DFT results

AuAlGa (F-43m, #216), 1 + 1 superlattice / r2SCAN / average DOS within approximately ±0.4 eV of the Fermi level: 0.276 states/eV per atom / modulus of rigidity (Hill average): 30.73 GPa / E<sub>VRH</sub>: 84.29 GPa / highest Gamma-point phonon wavenumber of the calculated cell: 230.5 cm-1 / orientationally averaged unscreened plasma frequency: 8.040 eV / mean ρ<sub>0</sub> × λ over crystal directions: 10.03 10⁻¹⁶ Ω m²
Pd (Fm-3m, #225) / LDA (remark: doubtful) / average DOS within approximately ±0.4 eV of the Fermi level: 1.583 states/eV per atom
HfZrTaSe<sub>6</sub>, neutral Se vacancy (next to 1 Hf and 2 Zr) in a sheet, 27-atom cell / PBEsol / average DOS within approximately ±0.4 eV of the Fermi level: 0.396 states/eV per atom
CrMo<sub>2</sub>N<sub>3</sub> (P-3m1, #164), on the lattice of WMo2N3 / PBEsol (remark: doubtful) / average DOS within approximately ±0.4 eV of the Fermi level: 0.682 states/eV per atom
Laves phase RbBi<sub>2</sub>, Cd incorporated on the Bi sublattice, 25% Cd / PBE (remark: doubtful) / average DOS within approximately ±0.4 eV of the Fermi level: 0.514 states/eV per atom
AuSn<sub>2</sub>In<sub>2</sub> (C2, #5) / PBEsol / average DOS within approximately ±0.4 eV of the Fermi level: 0.410 states/eV per atom
AlB2-type MgB<sub>2</sub> / r2SCAN / average DOS within approximately ±0.4 eV of the Fermi level: 0.214 states/eV per atom
ordered KGaS<sub>0.25</sub>Se<sub>1.75</sub> (P3m1, #156), at 2 GPa / PBE+D3 / average DOS within approximately ±0.4 eV of the Fermi level: 0.812 states/eV per atom
Si<sub>4</sub>GeC<sub>3</sub> (P-43m, #215) / PBE (remark: doubtful) / average DOS within approximately ±0.4 eV of the Fermi level: 0.093 states/eV per atom
Ru<sub>2</sub>AlSi (P4/mmm, #123) / optB88-vdW / average DOS within approximately ±0.4 eV of the Fermi level: 0.376 states/eV per atom
ordered Sn<sub>0.25</sub>Si<sub>0.75</sub> (P-6m2, #187), neutral Sn vacancy, 32-atom cell / PW91 / average DOS within approximately ±0.4 eV of the Fermi level: 0.163 states/eV per atom
Co<sub>3</sub>IrSi<sub>8</sub> (Cmmm, #65) / PBE / average DOS within approximately ±0.4 eV of the Fermi level: 0.334 states/eV per atom
Na<sub>3</sub>AgIn<sub>2</sub> (Fd-3m, #227), Au incorporated on the Ag sublattice, 1 in 4 / optB88-vdW / average DOS within approximately ±0.4 eV of the Fermi level: 0.338 states/eV per atom
CdFeO2 (Pmmm) / PBE / average DOS within approximately ±0.4 eV of the Fermi level: 0.662 states/eV per atom / largest atomic spin magnetic moment: 3.529 μB
Ba<sub>2</sub>TiRuO<sub>6</sub> (P4/mmm, #123) / PBEsol / average DOS within approximately ±0.4 eV of the Fermi level: 0.344 states/eV per atom / spin polarisation of the electronic states near the Fermi level: 5.00 % / largest atomic spin magnetic moment: 0.420 μB
ordered NiSn<sub>0.25</sub>Si<sub>0.75</sub> (Pmm2, #25) / WC / average DOS within approximately ±0.4 eV of the Fermi level: 0.332 states/eV per atom
cubic Nb<sub>3</sub>Sn / PBE / average DOS within approximately ±0.4 eV of the Fermi level: 1.075 states/eV per atom
ordered Si<sub>1.5</sub>Ge<sub>0.5</sub>C (P3m1, #156), neutral Si self-interstitial, 24-atom cell / LDA / average DOS within approximately ±0.4 eV of the Fermi level: 0.197 states/eV per atom
YRu<sub>3</sub>B<sub>2</sub> (P6/mmm, #191), C incorporated on the B sublattice, 25% C / LAK / average DOS within approximately ±0.4 eV of the Fermi level: 0.598 states/eV per atom
MgAuSb (F-43m) / WC (remark: doubtful) / average DOS within approximately ±0.4 eV of the Fermi level: 0.171 states/eV per atom
LaAl<sub>2</sub>B (P6<sub>2</sub>22, #180) / PBEsol / average DOS within approximately ±0.4 eV of the Fermi level: 0.480 states/eV per atom
HfVMo<sub>2</sub> (P2/m, #10), Ta incorporated on the vanadium sublattice, 25% Ta / RPBE / average DOS within approximately ±0.4 eV of the Fermi level: 1.001 states/eV per atom
hcp Ba / PBE / average DOS within approximately ±0.4 eV of the Fermi level: 1.785 states/eV per atom / energy relative to bcc: 14.13 meV atom⁻¹
CoRuAl<sub>2</sub> (P4/mmm, #123), 1 + 1 superlattice / r2SCAN (remark: doubtful) / average DOS within approximately ±0.4 eV of the Fermi level: 0.486 states/eV per atom
Rb<sub>3</sub>W (Fm-3m, #225) / PBEsol (remark: doubtful) / average DOS within approximately ±0.4 eV of the Fermi level: 2.954 states/eV per atom
Li<sub>3</sub>Pb (Fm-3m, #225), neutral H interstitial defect, 32-atom cell / PBEsol / average DOS within approximately ±0.4 eV of the Fermi level: 0.306 states/eV per atom
Si2CGe (R3m), neutral Ge vacancy, 28-atom cell / GFN1-xTB (tight binding) / average DOS within approximately ±0.4 eV of the Fermi level: 0.110 states/eV per atom
MnFeCo3Ni3 (P-4m2) / PBEsol / average DOS within approximately ±0.4 eV of the Fermi level: 1.236 states/eV per atom / spin polarisation of the electronic states near the Fermi level: -2.84 % / largest atomic spin magnetic moment: 2.755 μB
Ti<sub>5</sub>SnN<sub>6</sub> (C2/m, #12) / r2SCAN / average DOS within approximately ±0.4 eV of the Fermi level: 0.447 states/eV per atom
ordered TiSe<sub>0.5</sub>S<sub>0.5</sub> (Imm2, #44), neutral S vacancy, 32-atom cell / rev-vdW-DF2 / average DOS within approximately ±0.4 eV of the Fermi level: 0.519 states/eV per atom
Ta<sub>3</sub>TiC<sub>4</sub> (C2/m, #12) / PBEsol / average DOS within approximately ±0.4 eV of the Fermi level: 0.310 states/eV per atom
NbMo (Pm-3m, #221), 1 + 1 superlattice / PBE / average DOS within approximately ±0.4 eV of the Fermi level: 0.681 states/eV per atom / modulus of rigidity (Hill average): 79.11 GPa / E<sub>VRH</sub>: 211.6 GPa / orientationally averaged unscreened plasma frequency: 8.217 eV / mean ρ<sub>0</sub> × λ over crystal directions: 6.420 10⁻¹⁶ Ω m² / VRH Poisson's ratio: 0.337